Computed values

V₂CTe₂ (No. 164) was studied in r²SCAN+rVV10, where its bare conduction-electron plasma energy E_p equals 2.27 eV, its minimum Drude plasma frequency over polarization directions equals 0.80 eV, its position of the lowest plasmon resonance equals 6.57 eV, its α_s (opaque sample) equals 50 %, its luminous transmittance T_lum for a 10 nm thin film equals 29 % and its hyperbolic spectral bandwidth Δ(ħω) equals 0.00 eV.
BaAu2Al3 (Cmcm) was studied in r2SCAN, where its average volume per atom equals 21 Å3/atom.
HfMn₂CaO₆ (No. 146) was studied in r²SCAN+U, where its effective density of states at the valence band edge at 300 K equals 7.4e+19 cm^-3, its spacing between the uppermost valence band and the next one of like spin equals 0.27 eV and its energy offset to the valence-band maximum of the other spin channel equals 1.87 eV.
Fluorine replacing selenium (F_Se) in cristobalite-like germanium diselenide (No. 122) was studied in HSE06, where its zero-phonon line energy E_ZPL for capture of an electron by the defect with charge 0 equals 1.18 eV, its structural relaxation energy after a defect of charge 0 captures an electron equals 0.70 eV, its average phonon energy ⟨ħω⟩ for electron trapping at a defect of charge 0 equals 25 meV, its lower-bound Huang-Rhys factor for capture of an electron by the defect with charge 0 equals 28.5, its classical electron capture barrier for charge state 0 equals 0.08 eV and its peak photon energy emitted if electron capture by the 0 charge state is radiative equals 0.48 eV.
Within PBEsol, the MnTaGe(10-10) surface (No. 189) (d_slab = 11.1 Å) is found to have a density of electronic states g(E) within roughly 0.2 eV on either side of the Fermi level of 0.746 states/eV per atom, a degree of spin polarisation around E_F of -5.41 % and a maximum atom-resolved spin moment of 2.656 μ_B.
Within r2SCAN, Ag₂CuLa₂ (No. 38) is found to have a 4d orbital population per Ag atom (occupied states) of 9.7 and a normalized first moment of the occupied Ag 4d projected density of states about E_F of -5.23 eV.
Within r2SCAN, TiAsO₄F (No. 15) is found to have a pressure coefficient of the band gap dE_g/dP of 34.1 meV/GPa, a calculated change in band gap per unit volumetric strain of -1.67 eV, a calculated change in the smallest direct energy gap per unit volumetric strain of -2.16 eV and an inverse volume compressibility of 48.9 GPa.
Within r²SCAN+rVV10, Cs3RbK2Bi2 (P3m1) is found to have an E_hull of 20 meV per atom, an E_coh of 1.79 eV per atom, a ρ_calc of 4.01 g cm⁻³ and a SOC-corrected formation energy of -0.518 eV per atom.
Within r2SCAN, Sr₂BaF₆ (No. 139) is found to have a stiffness matrix element C11 of 108 GPa, a stiffness matrix element C12 of 49.8 GPa, a stiffness matrix element C13 of 47.1 GPa, a stiffness matrix element C33 of 119 GPa, a stiffness matrix element C44 of 29.9 GPa and a stiffness matrix element C66 of 33.9 GPa.
Within HSE06 with spin–orbit coupling, positive charge carriers (holes) in high-pressure clinoenstatite (magnesium metasilicate) is found to have a Seebeck coefficient at 300 K and a carrier concentration of 1e+18 cm⁻³ of 699 μV K⁻¹, a Seebeck coefficient at 300 K and a carrier concentration of 1e+19 cm⁻³ of 501 μV K⁻¹, a Seebeck coefficient at 300 K and a carrier concentration of 1e+20 cm⁻³ of 306 μV K⁻¹ and a Seebeck coefficient at 300 K and a carrier concentration of 1e+21 cm⁻³ of 133 μV K⁻¹.
the Ni₃P(110)/Bi₂OS₂(001) interface was studied in r²SCAN+rVV10, where its smallest cross-interface atomic separation equals 2.21 Å.
Mg2V3S5 (C2/c) was studied in r2SCAN, where its average volume per atom equals 17 Å3/atom.
KFrS (No. 129) was studied in r²SCAN+rVV10, where its nearest-neighbour K–S distance equals 3.13 Å and its nearest-neighbour Fr–S distance equals 3.47 Å.
Within r²SCAN+rVV10, BaGd2Cl8 (C2/m) is found to have a saturation magnetization of 0.60 T.
Within r2SCAN, perovskite-type Rh₃DyB is found to have a reflectivity (450 nm) of 63 %, a reflectivity (550 nm) of 53 %, a reflectivity (633 nm) of 54 % and a reflectivity (650 nm) of 54 %.
P-4m2 AlGaAs2(100) [zincblende (110)] on P4/nmm LaCuOS(102) was studied in r²SCAN+rVV10 with HSE06 band edges, where its valence band offset (AlGaAs₂ relative to LaCuOS) equals 0.51 eV and its conduction band offset (AlGaAs₂ relative to LaCuOS) equals -0.59 eV.